V$_{0.733}$Ta$_{0.267}$B (space group #63), disordered solid solution by r2SCAN -> volume per atom 9.7 Å³ per atom